Calculated properties

With r2SCAN+rVV10, we obtain for amorphous Sn66Ga34 oxide (remark: a learned potential made the glass) a high-frequency relative permittivity (ε∞) of 4.09 and a total static dielectric constant of 13.5.
With r2SCAN+rVV10, we obtain for amorphous As30Ge29Se41 (remark: a learned potential made the glass) a high-frequency relative permittivity (ε∞) of 10.1 and a total static dielectric constant of 14.5.
With r2SCAN+rVV10, we obtain for amorphous N43Si31H26 (density 2.112 g/cm³) (remark: a learned potential made the glass) a high-frequency relative permittivity (ε∞) of 3.37 and a total static dielectric constant of 6.09.
With r2SCAN+rVV10, we obtain for amorphous 90.1SiO2-9.9P2O5 (mol%) (remark: a learned potential made the glass) a high-frequency relative permittivity (ε∞) of 2.19 and a total static dielectric constant of 4.11.
With r2SCAN+rVV10, we obtain for amorphous Si0.74Y0.26O0.609N0.841 (remark: a learned potential made the glass) a high-frequency relative permittivity (ε∞) of 3.73 and a total static dielectric constant of 10.5.
Calculations on amorphous Ge43Se40S17 with r2SCAN+rVV10 (remark: a learned potential made the glass) yield a high-frequency relative permittivity (ε∞) of 8.36 and a total static dielectric constant of 15.4.
With r2SCAN+rVV10, we obtain for amorphous 26.6La2O3-17.3Sc2O3-33.1TiO2-23ZrO2 (mol%) (remark: a learned potential made the glass) a high-frequency relative permittivity (ε∞) of 4.47 and a total static dielectric constant of 22.9.
Calculations on amorphous Ge31Te50Se19 with r2SCAN+rVV10 (remark: a learned potential made the glass) yield a high-frequency relative permittivity (ε∞) of 12.6 and a total static dielectric constant of 22.3.